SbTaS4 (Cm, no. 8), external pressure of 3 GPa / PBE+D3(BJ) / longest center-to-vertex distance in the Ta coordination polyhedron 2.487 Å / relative volume variation -7.042 %